Simulation summary

1. AcZnPa2N5 (I4/mcm): DFT (r2SCAN) Bader volume averaged over Zn sites 10.4 Å³, Bader volume averaged over Ac sites 20.9 Å³, Bader volume averaged over Pa sites 15.8 Å³, Bader volume averaged over N sites 12.8 Å³